DFT results

orthorhombic niobium palladium selenide (Nb₂Pd₃Se₈) (Pbam)
functional: derived from AMSET without the carriers' screening of phonons (r2SCAN's bands fitted to HSE06's, with spin-orbit coupling), and from the phonons' Boltzmann equation (r2SCAN+rVV10)
peak figure of merit with holes at 600 K for the lattice scaled from 300 K: 0.234

In4SnS8 (R3m)
functional: derived from AMSET without the carriers' screening of phonons (r2SCAN's bands fitted to HSE06's, with spin-orbit coupling), and from the phonons' Boltzmann equation (r2SCAN+rVV10)
peak figure of merit with holes at 600 K for the lattice scaled from 300 K: 0.246